Calculated properties

Cd$_2$TeF$_2$ (P$\bar{3}$m1, trigonal) / r2SCAN+rVV10 / cell volume 95.15 Å³ / number of formula units Z 1 / volume per atom 19.03 Å³
YRu$_4$As$_{10}$P$_2$ (P1, triclinic) / r²SCAN / cell volume V (17 atoms) 301.9 Å³
NaFr2AsO4 (P2_1/m) / r²SCAN / unit cell volume (Z = 2) 324.0 Å³
Tl$_2$Zn$_3$Te$_4$ (C222, orthorhombic) / r2SCAN+rVV10 / cell volume V 530.5 Å³ / number of atoms in the cell 18 / volume per atom 29.47 Å³
Ti3W3Al2C4 (P3m1) / PBEsol / cell volume V 144.0 Å³ / number of atoms in the cell 12
CdSnSe$_2$ (P4mm, tetragonal) / LDA / volume of the unit cell (4 atoms) 99.80 Å³
Tl$_2$HfBr$_2$I$_4$ (C2/m, monoclinic) / TM / volume of the conventional unit cell (Z = 2) 645.1 Å³
Ti$_4$Cu (I4/m, tetragonal) / vdW-DF-cx / unit cell volume (10 atoms) 156.2 Å³
GaAl$_2$N$_3$ (P3m1, trigonal) / PBE+D3 / volume of the conventional unit cell 65.05 Å³ / number of formula units Z 1
Ge$_7$TaTe$_{16}$ (I$\bar{4}$, tetragonal) / r2SCAN+rVV10 / cell volume V (48 atoms) 1622 Å³
In2GaAlN4 (I-4) / SevenNet-0+D3(BJ) (machine-learned potential) / unit cell volume 210.5 Å³ / number of formula units Z 2
Zn$_{15}$PtHf$_{16}$O$_{48}$ (P1, triclinic) / HSE06 / unit cell volume (Z = 1) 933.6 Å³